| Formula | Symmetry | Theory | Result |
|---|---|---|---|
| NbSb2Ta | No. 44 | r2SCAN | unit cell volume 169.6 Å³; number of formula units Z 2; volume per atom 21.20 Å³ |
| ordered Ta0.25Nb0.75Cr2 | No. 156 | r2SCAN | unit cell volume (12 atoms) 165.2 Å³ |
| CoNiSi8V2 | No. 160 | SevenNet-l3i5 (machine-learned potential) | conventional cell volume (hexagonal axes) 496.2 Å³; number of formula units Z 3 |
| Ag2BiSn2 | No. 127 | r2SCAN | volume of the unit cell 240.1 Å³; number of atoms in the cell 10 |
| NbO8Sr3Ta | No. 160 | PBEsol | unit cell volume (hexagonal axes, Z = 3) 605.1 Å³ |
| GeSi3WZr3 | No. 6 | PBEsol | cell volume 132.6 Å³; number of atoms in the cell 8 |
| CrF4Na2 | No. 123 | r2SCAN+U | unit cell volume 95.76 Å³; number of formula units Z 1; volume per atom 13.68 Å³ |
| B4Co4Lu | No. 137 | r2SCAN | volume of the conventional unit cell (Z = 2) 169.6 Å³; volume per atom 9.420 Å³ |
| Mo3NbW | No. 107 | r2SCAN | unit cell volume 161.3 Å³; number of formula units Z 2; volume per atom 16.13 Å³ |
| MnNa2Te2 | No. 156 | r2SCAN | cell volume V (Z = 1) 149.4 Å³; volume per atom 29.88 Å³ |
| C3Cl7MoOS2 | No. 7 | r2SCAN+U+rVV10 | volume of the unit cell (28 atoms) 621.3 Å³ |
| ordered HgS0.25Te0.75 | No. 25 | Stillinger-Weber (force field) | unit cell volume (8 atoms) 250.0 Å³; volume per atom 31.25 Å³ |
| F7RuZn | No. 15 | r2SCAN+rVV10 | volume of the unit cell 959.0 Å³; number of formula units Z 8 |
| C7Nb3Ta10Ti | No. 156 | r2SCAN | unit cell volume 289.0 Å³; number of formula units Z 1 |
| As2Mg2O8Sr | No. 148 | MACE-MPA-0 (machine-learned potential) | cell volume (hexagonal axes) 492.7 Å³; number of formula units Z 3 |
| CaSr2Te3 | No. 164 | r2SCAN | cell volume (6 atoms) 216.0 Å³ |
| Ru6ScSi2Ti3 | No. 71 | r2SCAN | unit cell volume (Z = 2) 334.1 Å³ |
| CuNi2Sn | No. 40 | PBE | conventional cell volume 219.1 Å³; number of atoms in the cell 16 |
| AlI3O9 | No. 173 | PBE | cell volume V (26 atoms) 385.9 Å³; volume per atom 14.84 Å³ |
| NiSc3 | No. 62 | r2SCAN | unit cell volume (Z = 4) 328.2 Å³ |
| BeGeLi2O4 | No. 82 | r2SCAN+rVV10 | conventional cell volume (Z = 2) 147.5 Å³; volume per atom 9.220 Å³ |
| Nb3Ir | Pm-3n | r2SCAN | unit cell volume (8 atoms) 136.6 Å³ |
| PbZrN2 | R-3m | LDA | volume of the conventional unit cell (hexagonal axes, 12 atoms) 172.1 Å³ |
| C2Hf3S2Sc | No. 156 | vdW-DF-cx | cell volume V (Z = 1) 118.2 Å³ |
| K2ScPaSe4 | P2/m | r2SCAN+rVV10 | unit cell volume 219.3 Å³; number of atoms in the cell 8 |
| Li2MgO8Ti3 | No. 186 | r2SCAN | unit cell volume (Z = 2) 288.7 Å³; volume per atom 10.31 Å³ |
| GeSiZr4 | No. 124 | PBEsol | volume of the unit cell 229.8 Å³; number of formula units Z 2; volume per atom 19.15 Å³ |
| Al6Cu5Rh | No. 47 | PBE | unit-cell volume (12 atoms) 161.6 Å³ |
| Pd5Ag2Cu | I4/mmm | HSE12 | volume of the conventional unit cell (Z = 2) 243.9 Å³ |
| Ti6W5Al | Immm | SevenNet-l3i5 (machine-learned potential) | volume of the conventional unit cell (Z = 2) 384.5 Å³ |
| Al3AuSc2 | No. 194 | r2SCAN | volume of the unit cell (Z = 2) 213.7 Å³ |
| F6FeGa | No. 225 | r2SCAN | unit cell volume 442.2 Å³; number of atoms in the cell 32; volume per atom 13.82 Å³ |